Calculations on PdCu<sub>2</sub>Br<sub>8</sub> (C2/m, no. 12) with r2SCAN+rVV10 yield a unit-cell volume of 631.0 Å³, a number of formula units Z of 2 and a volume per atom of 28.68 Å³.
With r2SCAN+rVV10, we obtain for Ga<sub>2</sub>NiO<sub>4</sub> (P-3m1, no. 164) a volume of the conventional unit cell (7 atoms) of 75.84 Å³.
Calculations on Nb<sub>3</sub>LiO<sub>8</sub> (C2/c, no. 15) with HISS yield a cell volume of 542.0 Å³ and a number of formula units Z of 4.
With HSE03+SOC, we obtain for Hf2NbN3 (Immm) a cell volume (Z = 2) of 135.0 Å³.
With r²SCAN, we obtain for Li5NI2 (Immm) a volume of the unit cell of 322.4 Å³ and a number of atoms in the cell of 16.
With GGA-PBE, we obtain for Ti4FeCo3 (Im-3m) a unit cell volume (Z = 2) of 211.4 Å³.
With MACE-MPA-0 (machine-learned potential), we obtain for AgMo<sub>4</sub>GeC<sub>2</sub> (P-6m2, no. 187) a unit cell volume of 107.3 Å³ and a number of formula units Z of 1.
Calculations on ThK<sub>2</sub>O<sub>3</sub> (Immm, no. 71) with GGA-PBE yield a volume of the conventional unit cell of 221.4 Å³ and a number of formula units Z of 2.
Calculations on SnAg<sub>2</sub>BaTeS<sub>2</sub>Se (P1, no. 1) with MACE-MPA-0 (machine-learned potential) yield a unit cell volume (Z = 1) of 231.4 Å³.
Calculations on Zr6Co4AgAu (I4/mmm) with EAM (force field) yield a unit cell volume of 424.8 Å³ and a number of formula units Z of 2.
Calculations on W2RuPt9 (P4/mmm) with HSE yield a unit cell volume (Z = 1) of 180.4 Å³.
With DFT-LDA, we obtain for Pd (Fm-3m) a volume of the unit cell (4 atoms) of 56.91 Å³.
With GGA-PBE, we obtain for TiHf<sub>2</sub>N<sub>3</sub> (P-3m1, no. 164) a volume of the unit cell (Z = 1) of 66.18 Å³.
Calculations on AlZnLa (Pnma, no. 62) with GGA-PBEsol yield a conventional cell volume of 265.9 Å³, a number of atoms in the cell of 12 and a volume per atom of 22.16 Å³.
With r2SCAN+rVV10, we obtain for SnScKBr<sub>6</sub> (P-31c, no. 163) a cell volume of 618.8 Å³, a number of formula units Z of 2 and a volume per atom of 34.38 Å³.
Calculations on NaCrVF6 (Pc) with r²SCAN yield a unit cell volume of 223.9 Å³ and a number of formula units Z of 2.
Calculations on BN (Imm2, no. 44) with r²SCAN yield a unit-cell volume (Z = 10) of 212.0 Å³ and a volume per atom of 10.60 Å³.
With HSE, we obtain for Zn<sub>2</sub>Cu<sub>6</sub>N (P4/mmm, no. 123) a cell volume V of 110.7 Å³, a number of formula units Z of 1 and a volume per atom of 12.30 Å³.
With r²SCAN, we obtain for ZnPd2SiO5 (P2221) a volume of the unit cell (Z = 8) of 896.4 Å³.
With GGA-PBEsol, we obtain for CsRb2Au3Sb2 (R-3m) a volume of the unit cell (hexagonal axes) of 787.2 Å³ and a number of atoms in the cell of 24.
With r2SCAN+U, we obtain for MoVLa<sub>2</sub>O<sub>6</sub> (P2<sub>1</sub>/c, no. 14) a cell volume (Z = 2) of 256.8 Å³.
With r²SCAN, we obtain for InNaGeO<sub>4</sub> (Pnma, no. 62) a unit cell volume of 356.2 Å³ and a number of atoms in the cell of 28.
Calculations on ZnZrF6 (Fm-3m) with r²SCAN yield a conventional cell volume (Z = 4) of 522.2 Å³.
Calculations on ordered Sr<sub>0.5</sub>Ca<sub>0.5</sub>TiO<sub>3</sub> (R3, no. 146) with HSE yield a unit-cell volume (hexagonal axes) of 348.0 Å³ and a number of atoms in the cell of 30.